We ran HSE06 on tetragonal LaMnRuC2 (space group I-4m2, #119) and found that its theoretical band gap is 0.00 eV.
When rhombohedral Pd6Al(10-17) (space group R-3m, #166) is calculated with r²SCAN+rVV10, the surface energy is 1.79 J/m2.
When BaRhAl6 (space group P4/mmm) is calculated with r2SCAN, the reflectance (450 nm) is 51 %, the reflectance (550 nm) is 48 %, the reflectance (633 nm) is 51 % and the reflectance (650 nm) is 53 %.
When CaInMo2O8 (space group I-4) is calculated with r²SCAN+U, the formation energy is -2.26 eV/atom.
We ran r2SCAN on tetragonal TaWIr6 (space group P4/mmm, #123) and found that its nearest neighbours (Ir–Ir) is 2.71 Å, its nearest neighbours (W–Ir) is 2.73 Å and its nearest neighbours (Ta–Ir) is 2.75 Å.
When tetragonal NiPd6Au (space group P4/mmm, #123) is calculated with r2SCAN, the shear modulus is 50.1 GPa, the Young's modulus is 137 GPa, the Poisson ratio is 0.37, the density is 12.5 g/cm³, the hydrostatic bulk modulus is 179 GPa and the universal anisotropy index is 1.3.
We ran r²SCAN+rVV10 on orthorhombic GePS (space group Pnna, #52) (600 K) and found that its cubic forces at classical thermal displacements percent of harmonic is 21, its four phonon percent of heat carrying phonons scattering is 18 and its tunnelling percent of conductivity is 5.
When Co8FeAg (space group P2/m) (1 + 1 superlattice) is calculated with EAM (force field), the volume is 11.9 Å³/atom.
When Sc6In2N (space group Fm-3m) is calculated with r2SCAN, the electrons per atom (filled shells, Sc 3d) is 1.8, the band centre from the Fermi level (filled shells, Sc 3d) is -1.75 eV, the electrons per atom (filled shells, In 5s) is 1.2, the band centre from the Fermi level (filled shells, In 5s) is -6.20 eV, the electrons per atom (filled shells, In 5p) is 2.9 and the band centre from the Fermi level (filled shells, In 5p) is -2.10 eV.
When rhombohedral Sr2AgN (space group R3m, #160) is calculated with r²SCAN+rVV10, the electron density of states mass is 0.23 m_e, the effective density of conduction states at 300 K is 2.7e+18 per cm³, the distance to the next conduction band is 3.98 eV, the hole mass is 0.71 m_e, the hole density of states mass is 3.1 m_e and the effective density of valence states at 300 K is 1.4e+20 per cm³.
When interstitial W in 4H-SiC (space group P63mc) (in the growth that favours it most) is calculated with r²SCAN with HSE06 band edges, the formation energy with Fermi level at valence band top (charge +5) is 7.00 eV, the formation energy with Fermi level at valence band top (charge +4) is 6.13 eV, the formation energy with Fermi level at valence band top (charge +3) is 6.37 eV, the formation energy with Fermi level at valence band top (charge +2) is 7.08 eV, the formation energy with Fermi level at valence band top (charge +1) is 8.45 eV and the formation energy with Fermi level at valence band top (charge 0) is 10.49 eV.
We ran r²SCAN+rVV10 on monoclinic ordered Ga0.875Al0.125Sb0.5As0.5 (space group Pm, #6) and found that its density is 5.32 g/cm³, its energy above competing phases is 27 meV/atom and its cohesive energy is 3.34 eV/atom.
We ran MACE-MPA-0 (machine-learned potential) on orthorhombic ScWO4 (space group Cmmm, #65) (remark: doubtful: it relaxed to a cell whose proportions differ from the given one's by over 8%) and found that its bulk modulus is 185 GPa.
When the Te 3d5/2 core level of 1T-SiTe2 is calculated with HSE06, the binding energy from the Fermi level is 569.05 eV.
We ran G₀W₀@HSE06 with spin-orbit coupling on monoclinic LaIn3S6 (space group P21/m, #11) (start: HSE06) and found that its theoretical band gap is 2.14 eV.
We ran r²SCAN+U+rVV10 on Na2LiVBr6 (space group R3) and found that its hole mass (in the ab plane) is 3.9 m_e and its hole mass (along c) is 11 m_e.
We ran r²SCAN0 on AgZn2F5 (space group Cmcm) and found that its theoretical band gap is 4.58 eV.
We ran a dielectric-dependent hybrid+SOC on β-AlIn0.5Ga0.5O3/β-Al0.75Ga1.25O3 on β-Al0.5Ga1.5O3(001) and found that its electron barrier from the first layer into the second is 0.533 eV, its theoretical first layer's gap is 5.14 eV and its theoretical second layer's gap is 5.87 eV.
We ran r2SCAN on trigonal SrRu2O6 (space group P-31m, #162) and found that its field gradient Vzz (Sr) is -2.58 ×10²¹ V/m², its field gradient's asymmetry (Sr) is 0.00, its quadrupole coupling size (Sr) is 19.0 MHz, its highest NQR line (Sr) is 3.17 MHz, its field gradient Vzz (Ru) is 4.98 ×10²¹ V/m² and its field gradient's asymmetry (Ru) is 0.00.
We ran the RPA on the volume (on r²SCAN's orbitals) on SrNi2H6 (space group P6/mmm) and found that its volume by the RPA is 8.53 Å³ per atom.
We ran r2SCAN on iridium-193 Mössbauer spectra of tetragonal HfNi2Ir (space group P4/mmm, #123) and found that its isomer shift against Ir metal (Ir) is 1.08 mm/s.
We ran r²SCAN+U on orthorhombic MnCrSb2O8 (space group Cmmm, #65) (300 K) and found that its lattice thermal conductivity (a) is 27 W/(m K), its lattice thermal conductivity (b) is 17 W/(m K) and its lattice thermal conductivity (c) is 39 W/(m K).
When tetragonal CaAuP (space group I-4m2, #119) is calculated with PBEsol, the bulk modulus is 81 GPa.
We ran r2SCAN on monoclinic BaErAgS3 (space group C2/m, #12) and found that its mean phonon frequency (Ag) is 59 cm-1, its mean phonon frequency (Ba) is 94 cm-1, its mean phonon frequency (Er) is 99 cm-1 and its mean phonon frequency (S) is 217 cm-1.
We ran WC on cubic NaLaAuBi (space group F-43m, #216) (remark: doubtful: the gap is so narrow that the bands may be inverted) and found that its hole mass (harmonic mean over directions) is 0.740 m_e.
When SrNiAl3 (space group Pnma) is calculated with r2SCAN, the plasma frequency is 3.40 eV, the rms Fermi velocity is 4.71 ×10⁵ m/s, the resistivity times mean free path is 21.6 ×10⁻¹⁶ Ω m², the lowest plasma frequency is 2.79 eV, the highest plasma frequency is 4.34 eV and the resistivity times mean free path along best axis is 14.2 ×10⁻¹⁶ Ω m².
When interstitial H in CaAgBi (space group P63mc) is calculated with HSE06, the transition level above valence band (0/-1) is 0.00 eV and the transition level below conduction band (0/-1) is 0.13 eV.
When orthorhombic CsCdAuS2 (space group Cmme, #67) is calculated with r²SCAN and r²SCAN+rVV10, the static dielectric constant is 9.6.
When monoclinic Ag2CdGeTe3Se (space group Cm, #8) is calculated with r²SCAN+SOC, the valence spin splitting is 120 meV, the valence spin splitting coefficient α is 3.1 eV Å, the conduction spin splitting is 70 meV and the conduction spin splitting coefficient α is 2.0 eV Å.
We ran r²SCAN+D3 on orthorhombic Ba3Gd2P4S16 (space group Pbcn, #60) and found that its formation energy is -1.40 eV/atom.
We ran r²SCAN+U on monoclinic Ca2AlVO5 (space group Cm, #8) and found that its energy above hull is 0.0 meV/atom and its density is 3.67 g/cm³.
We ran r²SCAN+rVV10 on triclinic C13H21NO2 (space group P-1, #2) and found that its nearest neighbours (H–N) is 1.04 Å, its nearest neighbours (C–H) is 1.08 Å, its nearest neighbours (C–O) is 1.26 Å and its nearest neighbours (C–C) is 1.39 Å.